Calculated properties

## C4H6PtS6 (P21/c), C 1s core level, reference: graphite, in space group 194
r2SCAN results
initial-state contribution to the binding energy shift: 0.19 eV

## CuBi₂O₄ (P4/ncc, tetragonal), 2p core orbital of copper, reference: copper, in space group 225
r2SCAN results
remark: Divalent Cu's line probably comes out about 2 eV too low, so even the shift's sign may be wrong
initial-state contribution to the binding energy shift: -0.04 eV